- SrAg2P4O12 in No. 125, O 1s core level: HSE06 binding energy from the valence band top 529.44 eV
- InGaAs2 in I-42d, As 3d core level, reference: arsenic, in space group 166: r2SCAN binding energy from the valence band top 40.31 eV, binding energy shift -1.39 eV, initial state part of the shift -1.61 eV, screening part of the shift 0.22 eV
- zinc-blende ZnS in No. 216, S 2p core level, reference: 2H-TaS2, in space group 194: r2SCAN binding energy from the valence band top 161.01 eV, binding energy shift 0.20 eV, initial state part of the shift -0.59 eV, screening part of the shift 0.78 eV
- Ba4Ta2O9 in No. 176, O 1s core level, reference: IrO2, in space group 136: r2SCAN binding energy from the valence band top 527.67 eV, binding energy shift -2.33 eV, initial state part of the shift -3.86 eV, screening part of the shift 1.53 eV